DFT results

Q: What does PET-OMat-S (machine-learned potential) give for trigonal RbNaTeCl$_6$ (P312)?
A: The unit-cell volume (Z = 1) is 315.6 Å³ and the volume per atom is 35.07 Å³.

Task: estimate the MACE-MPA-0 (machine-learned potential) result for orthorhombic Ta-Au-Mg compound Ta$_2$AuMg (Pmmm).
Answer: unit-cell volume 71.27 Å³, number of formula units Z 1 and volume per atom 17.82 Å³